{"compound": "Ba₃Ga₂O₆", "space_group": "I4/mmm", "method": "DFT (LDA)", "volume of the conventional unit cell [Å³]": 323.0, "number of formula units Z": 2}
{"compound": "HfTi₃O₈", "space_group": "Immm", "method": "RPBE", "volume of the conventional unit cell [Å³]": 273.9, "number of formula units Z": 2, "volume per atom [Å³]": 11.41}
{"compound": "Rb₂MgMnF₆", "space_group": "P4/mmm", "method": "DFT-r2SCAN", "remark": "not the ground state", "volume of the conventional unit cell (Z = 1) [Å³]": 142.1}
{"compound": "ThNiAl", "space_group": "P6̄2m", "method": "DFT-PBEsol", "volume of the conventional unit cell (9 atoms) [Å³]": 169.4}
{"compound": "C₂H₉N₄O₄P", "space_group": "Cc", "method": "PET-OMat-S+D3(BJ) (machine-learned potential)", "volume of the conventional unit cell (Z = 4) [Å³]": 717.9}
{"compound": "CdSnPAs", "space_group": "Cc", "method": "SevenNet-0 (machine-learned potential)", "volume of the conventional unit cell (16 atoms) [Å³]": 441.2, "volume per atom [Å³]": 27.58}
{"compound": "TiO(SeO₃)", "space_group": "C2/c", "method": "r²SCAN+D4", "volume of the conventional unit cell (48 atoms) [Å³]": 626.9}
{"compound": "magnesium oxide (MgO)", "space_group": "F4̄3m", "method": "SevenNet-0 (machine-learned potential)", "volume of the conventional unit cell [Å³]": 98.52, "number of atoms in the cell": 8}
{"compound": "HfTi₂VO₈", "space_group": "Cm", "method": "DFT-r2SCAN", "volume of the conventional unit cell [Å³]": 299.0, "number of atoms in the cell": 24}
{"compound": "TiMo₂Si₆", "space_group": "C222", "method": "PW91", "volume of the conventional unit cell [Å³]": 248.8, "number of atoms in the cell": 18}
{"compound": "AlIn₂N₂P", "space_group": "I4̄m2", "method": "DFT-PBEsol", "volume of the conventional unit cell (Z = 2) [Å³]": 193.6, "volume per atom [Å³]": 16.14}
{"compound": "GeVSe₄", "space_group": "P2/m", "method": "r²SCAN+rVV10", "volume of the conventional unit cell [Å³]": 133.1, "number of atoms in the cell": 6, "volume per atom [Å³]": 22.19}
{"compound": "SrLaMnSbO₆", "space_group": "P2₁", "method": "r²SCAN+U", "volume of the conventional unit cell [Å³]": 265.6, "number of atoms in the cell": 20}
{"compound": "Nb₃Co", "space_group": "Pm3̄n", "method": "DFT (LDA)", "volume of the conventional unit cell [Å³]": 123.4, "number of formula units Z": 2}
{"compound": "Ba₃Bi₅O₁₂", "space_group": "Ia3̄d", "method": "DFT-r2SCAN", "volume of the conventional unit cell [Å³]": 2968, "number of atoms in the cell": 160, "volume per atom [Å³]": 18.55}
{"compound": "Pt6Li6Zn2SnGe", "space_group": "Fmm2", "method": "DFT (LDA)", "volume of the conventional unit cell [Å³]": 891.9, "number of formula units Z": 4, "volume per atom [Å³]": 13.94}
{"compound": "CsErS₂", "space_group": "R3̄m", "method": "PET-OMat-S (machine-learned potential)", "volume of the conventional unit cell (hexagonal axes, 12 atoms) [Å³]": 346.3}
{"compound": "CaAl₅", "space_group": "P6/mmm", "method": "DFT-r2SCAN", "volume of the conventional unit cell [Å³]": 118.1, "number of formula units Z": 1, "volume per atom [Å³]": 19.69}
{"compound": "BaCaN₄", "space_group": "C2", "method": "DFT-r2SCAN", "volume of the conventional unit cell [Å³]": 186.5, "number of formula units Z": 2, "volume per atom [Å³]": 15.54}
{"compound": "ZrSnPtS₆", "space_group": "Cm", "method": "rVV10", "volume of the conventional unit cell [Å³]": 394.4, "number of formula units Z": 2}
{"compound": "Co3Al2Ge", "space_group": "Cmmm", "method": "r²SCAN+rVV10", "volume of the conventional unit cell [Å³]": 136.9, "number of atoms in the cell": 12, "volume per atom [Å³]": 11.41}
{"compound": "Mo2Pt4NiSi5", "space_group": "Pm", "method": "SevenNet-l3i5 (machine-learned potential)", "volume of the conventional unit cell (Z = 1) [Å³]": 178.0}
{"compound": "La₂CuMnS₅", "space_group": "Cmc2₁", "method": "DFT-r2SCAN", "volume of the conventional unit cell (36 atoms) [Å³]": 750.2}
{"compound": "RhAl₃", "space_group": "Pm3̄m", "method": "PET-OMat-S (machine-learned potential)", "volume of the conventional unit cell (4 atoms) [Å³]": 58.05, "volume per atom [Å³]": 14.51}